Simulation summary

According to HSE06, SrTiPb2O6 (space group F-43m) has a theoretical lowest direct band-gap energy E_dir of 3.419 eV.
According to HISS, ordered ZnSe0.8Te0.2 (space group R3m) has a theoretical lowest direct band-gap energy E_dir of 1.822 eV.
At the r2SCAN level, Ga2In5P7 (space group I-4m2) shows a theoretical lowest direct band-gap energy E_dir of 1.182 eV.
At the HISS+SOC level, double perovskite O6SbSr2Y shows a theoretical lowest direct band-gap energy E_dir of 6.954 eV.